First-principles data

Crystal; Space group; Method; Result
PtCoBr6; R-3, no. 148; PET-OMat-S (machine-learned potential); mean atomic volume 25.9 Å³/atom
Cu2RhZr3; P4/mmm, no. 123; r2SCAN; net magnetic moment μ 0.14 μB per atom
CsSbS2; P21/c, no. 14; r²SCAN+rVV10; "energy above the ground-state hull 0.0 meV atom⁻¹; cohesive energy E_c 3.32 eV per atom; mass density 4.12 g cm⁻³; E_form (SOC) -0.887 eV per atom"
Cr2GaNa3O6; C2/m, no. 12; r²SCAN+U; largest magnetic moment from the spin density integrated over an atomic sphere 2.46 μB